Within r2SCAN, InGa2Sb3As6 in P3m1, No. 156 is found to have a conventional cell volume of 356.2 Å³ and a number of formula units Z of 1.